* hcp ruthenium (P63/mmc): DFT-r2SCAN cell volume (2 atoms) 27.10 Å³
* LiIrGa3 (R-3m): DFT-PBE cell volume (hexagonal axes) 295.2 Å³, number of formula units Z 3